{"compound": "CoCl3 (cobalt trichloride)", "space_group": "R-3, no. 148", "method": "DFT-HSE06", "optical absorption threshold at 10 per micron [eV]": 3.310, "589 nm reflectivity [%]": 16.98, "RI at 589 nm": 2.402, "optical extinction coefficient at a wavelength of 589 nm": 0.000, "RI at 193 nm": 1.230, "optical extinction coefficient at a wavelength of 193 nm": 0.859}
{"compound": "Ba2SrWO6", "space_group": "R-3, no. 148", "system": "W 4f7/2 level", "method": "DFT-HSE06", "BE relative to the VBM [eV]": 32.37}
{"compound": "Ni5InAs", "space_group": "P4/mmm, no. 123", "method": "SevenNet-0 (machine-learned potential)", "wavenumber of the lowest-lying optical phonon at the Brillouin zone centre (negative if imaginary) [cm^-1]": 89.04}
{"compound": "RbHg2S2Br", "space_group": "P21/m, no. 11", "method": "r²SCAN+rVV10", "energy above the hull (EAH) [meV/atom]": 84, "E_coh [eV atom⁻¹]": 2.40, "calculated density [g/cm^3]": 5.23, "formation energy per atom including spin-orbit coupling [eV atom⁻¹]": -0.744}
{"compound": "SrCa2NAs", "space_group": "P4/mmm, no. 123", "method": "WC", "formation energy [eV atom⁻¹]": -1.06}
{"compound": "ZrMoCN", "space_group": "P-6, no. 174", "method": "DFT-r2SCAN", "formation energy [eV atom⁻¹]": -0.61}
{"compound": "CeCo2Si2(001) surface", "space_group": "I4/mmm, no. 139", "system": "Ce termination above Si", "method": "DFT-r2SCAN", "electron work function [eV]": 2.36}
{"compound": "Mg3Ni5Pt(10-10) surface", "space_group": "P6322, no. 182", "method": "DFT-r2SCAN", "E_surf [J/m2]": 1.76}
{"compound": "NiTa2O6", "space_group": "P42/mnm", "system": "Fe substituting for Ni, 1 in 4", "method": "PBEsol+DMFT", "largest persistent d-electron local moment in the paramagnet [Bohr magnetons]": 3.787, "max. instantaneous d moment [Bohr magnetons]": 3.819}
{"compound": "Rb3K2CuAsP", "space_group": "R3m, no. 160", "method": "DFT-HSE06", "calculated density [g/cm^3]": 3.230, "avg. NN distance rNN [Å]": 3.016, "a [Å]": 5.815, "unit-cell edge length c [Å]": 26.55, "mean P NN distance [Å]": 2.231, "mean As NN distance [Å]": 2.364}
{"compound": "orthorhombic NiSi(001)/rhombohedral LiRhO2(0001) stack", "method": "r²SCAN+rVV10", "d_min (film–substrate) [Å]": 1.72, "interface dipole potential [eV]": 3.24}
{"compound": "Y3Co2Ga9", "space_group": "Immm, no. 71", "method": "DFT-r2SCAN", "average energy of a set of vacancies [eV]": 1.06}
{"compound": "GeS2 (germanium(IV) sulfide)", "space_group": "P42/nmc, no. 137", "system": "aluminum incorporated on the germanium sublattice", "method": "DD-RSH-CAM", "remark": "further charges may be stable", "E(0/1-) - E_VBM [eV]": 0.84, "E_CBM - E(0/1-) [eV]": 1.97}
{"compound": "AuAlS2", "space_group": "P63/mmc", "system": "(10-10) surface, ending in AuS2 over 2 Al", "method": "DFT-r2SCAN", "energy of occupied surface states above the valence band maximum [eV]": 0.14, "half the trace of the surface stress tensor (tensile positive) [N/m]": 1.0}
{"compound": "La5Y2In", "space_group": "Fmm2, no. 42", "method": "DFT-r2SCAN", "ε1 at 633 nm": -10, "absorptive part ε2 of the complex permittivity for 633 nm light": 23}
{"compound": "KDyGe2O6", "space_group": "C2/c, no. 15", "method": "DFT-HSE06", "remark": "4f levels left out", "theoretical direct band gap [eV]": 5.44}